First-principles data

TaMo3Ge4Si4 (Pm), neutral interstitial C (C_i), 24-atom cell
functional: r²SCAN
maximum atomic displacement in the host lattice: 0.630 angstrom

YSc3In2N6 (P-3m1), neutral interstitial H (H_i), 36-atom cell
functional: r²SCAN
maximum atomic displacement in the host lattice: 0.251 angstrom

TiMo3Te8 (Pmm2), neutral interstitial F (F_i), 24-atom cell
functional: r²SCAN+rVV10
maximum atomic displacement in the host lattice: 0.598 angstrom

K3InCl6 (R-3), neutral Cu interstitial, 30-atom cell
functional: r²SCAN
maximum atomic displacement in the host lattice: 1.274 angstrom

Fe13Si3 (Pm-3m), neutral interstitial C (C_i), 32-atom cell
functional: PBEsol
maximum atomic displacement in the host lattice: 0.357 angstrom

ZrGeSiN4 (I212121), neutral Li interstitial, 28-atom cell
functional: r²SCAN
maximum atomic displacement in the host lattice: 0.229 angstrom

Mg3Ag4Al (R-3m), neutral antisite Al on the Ag sublattice (Al_Ag) (next to 6 Ag, 1 Al and 7 Mg), 32-atom cell
functional: r²SCAN
maximum atomic displacement in the host lattice: 0.051 angstrom

NaSrVF6 (P312), neutral interstitial H (H_i), 27-atom cell
functional: r²SCAN
maximum atomic displacement in the host lattice: 0.381 angstrom

YSiO (R-3m), neutral interstitial N (N_i), 24-atom cell
functional: r²SCAN
maximum atomic displacement in the host lattice: 0.726 angstrom